Simulation summary

VCuBe4 (P-3m1) | LDA | net magnetic moment μ 0.00 μB per atom
BiAsSe3 (R3m) | rev-vdW-DF2 | theoretical isolated monolayer bandgap 0.74 eV
ZnIn6GeN8 (P3m1), under +1.12% shear between [1-100] and [0001] | HSE06 | theoretical band-gap energy 0.58 eV
Al3BP4 (P6_3mc) | r2SCAN | mass density 2.47 g/cc | ΔE vs. competing phases 146 meV atom⁻¹ | energy of cohesion 4.35 eV per atom
PdICl (P3m1) | r2SCAN+rVV10 | exfoliation energy 17.1 meV/Å²
D022 VAl3 (I4/mmm) | PBE | mean Fermi velocity ⟨vF⟩ 2.159 10⁵ m/s
KCu3Cl4 (I-42m) | r2SCAN+rVV10 | net magnetic moment μ 0.00 μB per atom
ScTi2Os3 (P4/mmm) | r2SCAN | net magnetic moment μ 0.00 μB per atom